1. tetragonal NbW2Mo4 in I4mm, no. 107: DFT-PBEsol volume of the unit cell 220.2 Å³, number of atoms in the cell 14, volume per atom 15.73 Å³
2. tetragonal CZTS in I-4, no. 82: DFT-PBE volume of the unit cell (16 atoms) 327.6 Å³
3. monoclinic lithium yttrium tungstate in P2/c, no. 13: DFT-r2SCAN volume of the unit cell (24 atoms) 291.8 Å³
4. monoclinic Mg2SnSiN4 in P2_1, no. 4: SevenNet-0 (machine-learned potential) volume of the unit cell 199.9 Å³, number of formula units Z 2
5. triclinic C28H28Br2N4O10Zn in P-1, no. 2: r2SCAN+rVV10 volume of the unit cell (73 atoms) 713.2 Å³
6. FeSb3 in Im-3: PET-OMat-S (machine-learned potential) volume of the unit cell 775.5 Å³, number of formula units Z 8
7. rhombohedral Zr2Mo3Re in R-3m, no. 166: DFT-PBE volume of the unit cell (hexagonal axes) 327.2 Å³, number of formula units Z 3
8. monoclinic Cs3Sm2HoTe6 in C2/m, no. 12: r2SCAN+rVV10 volume of the unit cell (24 atoms) 948.5 Å³
9. cubic Mn2FeIn in F-43m, no. 216: DFT-r2SCAN (remark: not the ground state; doubtful) volume of the unit cell 250.4 Å³, number of formula units Z 4, volume per atom 15.65 Å³
10. monoclinic TaHfSe4 in P2/m, no. 10: PBE+D3(BJ) volume of the unit cell (Z = 1) 134.4 Å³, volume per atom 22.40 Å³
11. orthorhombic La2Se3S in Imm2, no. 44: DFT-HSE06 volume of the unit cell 346.9 Å³, number of formula units Z 2
12. orthorhombic Mn2SnS4 in Cmmm, no. 65: DFT-HSE06 volume of the unit cell 286.3 Å³, number of formula units Z 2
13. Zr2Nb4C3 in P-3m1: DFT-r2SCAN volume of the unit cell (Z = 1) 135.0 Å³, volume per atom 15.00 Å³
14. orthorhombic Cd4HgTe5 in Imm2, no. 44: DFT-r2SCAN volume of the unit cell 706.4 Å³, number of atoms in the cell 20, volume per atom 35.32 Å³
15. trigonal MgZrTeO6 in P312, no. 149: DFT-r2SCAN volume of the unit cell (9 atoms) 108.5 Å³
16. Fe2PtPd in Cmmm: EAM (force field) volume of the unit cell (Z = 2) 103.8 Å³